Calculated properties

At the r2SCAN level, a neutral missing O atom (v_O) in dolomite-type B2MgO6Sn (O-rich) shows a formation energy of the unrelaxed defect of 6.40 eV and a change in total magnetization of 0.0 μB.

According to r2SCAN, a neutral missing Sb atom (v_Sb) in hexagonal Rh6SbSn3Sr (space group P-6m2) (Sb-rich) has a formation energy of the unrelaxed defect of 5.34 eV and a change in total magnetization of 0.0 μB.

At the r2SCAN level, a neutral La vacancy in fergusonite LaNbO4 (space group C2/c) (La-rich) shows a formation energy of the unrelaxed defect of 16.86 eV and a change in total magnetization of 1 μB.

According to r²SCAN+rVV10, a neutral missing Te atom (v_Te) in tetragonal ordered Mg0.5Cd0.5Te (space group P-4m2) (Te-rich) has a formation energy of the unrelaxed defect of 4.10 eV and a change in total magnetization of 0.0 μB.

According to r²SCAN+rVV10, a neutral missing Sb atom (v_Sb) in orthorhombic InS3Sb (space group Pnma) (Sb-rich) has a formation energy of the unrelaxed defect of 4.49 eV and a change in total magnetization of 1 μB.

According to r2SCAN, a neutral missing Ru atom (v_Ru) in hexagonal Mg7RuY3 (space group P63/mmc) (Ru-rich) has a formation energy of the unrelaxed defect of 1.40 eV and a change in total magnetization of 0.0 μB.

According to r2SCAN, a neutral Se vacancy in Cu2MnSiSe4 (space group Pmn21) (site 2a at 0 0.65 0.62, Se-rich) has a formation energy of the unrelaxed defect of 3.80 eV and a change in total magnetization of 0.0 μB.

At the r2SCAN level, a neutral missing Mg atom (v_Mg) in hexagonal MgYZn (space group P-62m) (Mg-rich) (remark: ends as Zn on Mg's site beside a vacancy of Zn) shows a formation energy of the unrelaxed defect of 1.83 eV.